- Sb$_4$As$_3$Br$_3$ [C2/m, no. 12]: PBE+D3(BJ) cell volume V (20 atoms) 554.0 Å³, volume per atom 27.70 Å³
- K$_3$Te$_4$O$_{12}$ [P4/mmm, no. 123]: DFT-r2SCAN cell volume 257.3 Å³, number of atoms in the cell 19
- TaWIr$_3$Co$_3$ [Amm2, no. 38]: DFT-r2SCAN cell volume V 214.8 Å³, number of formula units Z 2, volume per atom 13.42 Å³
- MoMn$_2$Al [Fm-3m, no. 225]: DFT-r2SCAN (remark: doubtful) cell volume V 231.6 Å³, number of atoms in the cell 16, volume per atom 14.47 Å³